{"compound": "Ti₂In", "space_group": "Cmcm", "method": "HSE06", "conventional cell volume [Å³]": 219.2, "number of formula units Z": 4, "volume per atom [Å³]": 18.26}
{"compound": "PbPo (lead polonide)", "space_group": "Fm3̄m", "method": "r2SCAN", "conventional cell volume [Å³]": 296.3, "number of formula units Z": 4, "volume per atom [Å³]": 37.04}
{"compound": "CaReBr5Cl", "space_group": "P1", "method": "rVV10", "remark": "not the ground state", "conventional cell volume [Å³]": 242.5, "number of formula units Z": 1}
{"compound": "CoSn₂ (cobalt distannide)", "space_group": "I4/mcm", "method": "LDA", "conventional cell volume [Å³]": 207.9, "number of atoms in the cell": 12, "volume per atom [Å³]": 17.33}
{"compound": "BaAl₂ZrO₆", "space_group": "P4/mmm", "method": "PBEsol", "conventional cell volume [Å³]": 104.8, "number of formula units Z": 1, "volume per atom [Å³]": 10.48}
{"compound": "CaMoO₄ (calcium molybdenum oxide)", "space_group": "C2/m", "method": "HSE06", "conventional cell volume (48 atoms) [Å³]": 809.8}
{"compound": "NaOsCl6", "space_group": "R-3", "method": "r2SCAN+rVV10", "conventional cell volume (hexagonal axes, Z = 3) [Å³]": 580.8, "volume per atom [Å³]": 24.20}
{"compound": "HfAuAl", "space_group": "P63/mmc", "method": "PET-MAD-S 1.6 (machine-learned potential)", "conventional cell volume [Å³]": 106.7, "number of formula units Z": 2}
{"compound": "MgZn2As2P4", "space_group": "P-42m", "method": "r2SCAN", "conventional cell volume (Z = 1) [Å³]": 189.1}
{"compound": "Ag₃Zn₅", "space_group": "Cmmm", "method": "r2SCAN+SOC", "conventional cell volume (Z = 2) [Å³]": 243.2, "volume per atom [Å³]": 15.20}
{"compound": "TeS₂ (tellurium disulfide)", "space_group": "C2", "method": "r2SCAN+rVV10", "conventional cell volume [Å³]": 329.5, "number of formula units Z": 4, "volume per atom [Å³]": 27.46}
{"compound": "Sr₈As₅I", "space_group": "I4̄", "method": "r2SCAN+rVV10", "conventional cell volume [Å³]": 864.1, "number of formula units Z": 2}
{"compound": "Ag3SbO4", "space_group": "P-43n", "method": "r2SCAN", "conventional cell volume [Å³]": 246.5, "number of atoms in the cell": 16}
{"compound": "Nb₂MoSi₆", "space_group": "C222", "method": "r2SCAN", "conventional cell volume [Å³]": 254.3, "number of atoms in the cell": 18, "volume per atom [Å³]": 14.13}
{"compound": "LiCl", "space_group": "F-43m", "method": "r2SCAN+rVV10", "conventional cell volume (Z = 4) [Å³]": 160.6, "volume per atom [Å³]": 20.07}
{"compound": "TiTa₃", "space_group": "Pm3̄n", "method": "r2SCAN", "conventional cell volume [Å³]": 143.9, "number of atoms in the cell": 8}
{"compound": "CoSc₂ZrO₆", "space_group": "I4/mmm", "method": "r2SCAN+U", "conventional cell volume [Å³]": 311.8, "number of formula units Z": 2, "volume per atom [Å³]": 15.59}
{"compound": "Pd2Ni2SiGe3", "space_group": "Pm", "method": "PBEsol", "conventional cell volume [Å³]": 113.6, "number of atoms in the cell": 8}
{"compound": "Sn₂S₃Se", "space_group": "R3̄m", "method": "PBEsol", "conventional cell volume (hexagonal axes) [Å³]": 862.6, "number of formula units Z": 6, "volume per atom [Å³]": 23.96}
{"compound": "YPo", "space_group": "R3̄m", "method": "r2SCAN", "conventional cell volume (hexagonal axes, Z = 3) [Å³]": 190.6, "volume per atom [Å³]": 31.77}
{"compound": "ThMo2Si2C", "space_group": "P4/mmm", "method": "r2SCAN", "conventional cell volume (6 atoms) [Å³]": 96.06}
{"compound": "SrInBi₂", "space_group": "C2/m", "method": "HSE06", "conventional cell volume (Z = 2) [Å³]": 249.1}
{"compound": "LiP₃H₂", "space_group": "Cc", "method": "r2SCAN", "conventional cell volume (Z = 12) [Å³]": 1229}
{"compound": "TbNiIrAs₂", "space_group": "P4/nmm", "method": "r2SCAN", "conventional cell volume [Å³]": 165.6, "number of formula units Z": 2}
{"compound": "α-alane (aluminium hydride)", "method": "PBEsol", "conventional cell volume (hexagonal axes) [Å³]": 189.5, "number of formula units Z": 6}
{"compound": "Kr (krypton)", "space_group": "P6₃/mmc", "method": "HSE06+D3", "conventional cell volume (2 atoms) [Å³]": 110.5}
{"compound": "Cs3H(SH)2", "space_group": "Amm2", "method": "r2SCAN", "conventional cell volume [Å³]": 440.0, "number of atoms in the cell": 16, "volume per atom [Å³]": 27.50}
{"compound": "Ba2AgBiO6", "space_group": "Fm-3m", "method": "r2SCAN", "conventional cell volume (40 atoms) [Å³]": 600.0, "volume per atom [Å³]": 15.00}
{"compound": "Mo₄SSe₇", "space_group": "Cm", "method": "PET-MAD-S 1.6+D3(BJ) (machine-learned potential)", "conventional cell volume [Å³]": 489.3, "number of formula units Z": 2}
{"compound": "CaMg", "space_group": "Pm3̄m", "method": "PBEsol", "conventional cell volume [Å³]": 60.49, "number of formula units Z": 1}
{"compound": "bcc niobium metal", "method": "MACE-MPA-0 (machine-learned potential)", "conventional cell volume [Å³]": 36.50, "number of atoms in the cell": 2, "volume per atom [Å³]": 18.25}
{"compound": "Mg₄ZnS₂SeTe₂", "space_group": "Cm", "method": "PBEsol", "conventional cell volume [Å³]": 523.8, "number of atoms in the cell": 20, "volume per atom [Å³]": 26.19}